[r2SCAN+rVV10] TaNb5Te4 (Cmmm): plasma frequency maximized over polarization directions = 4.93 eV, ħω_p,max − ħω_p,min = 3.47 eV
[r2SCAN+rVV10] Lu2IrH2 (I4/mmm): plasma frequency maximized over polarization directions = 4.47 eV, ħω_p,max − ħω_p,min = 0.78 eV
[r2SCAN+rVV10] Y3Tl5 (Cmcm): plasma frequency maximized over polarization directions = 3.31 eV, ħω_p,max − ħω_p,min = 0.29 eV